Calculated properties

[r2SCAN] hexagonal CaLaPd₄Sn₂ (P6̄m2, hexagonal): minimum Pd–Sn interatomic distance = 2.73 Å, minimum Ca–Pd interatomic distance = 2.97 Å, minimum La–Pd interatomic distance = 3.03 Å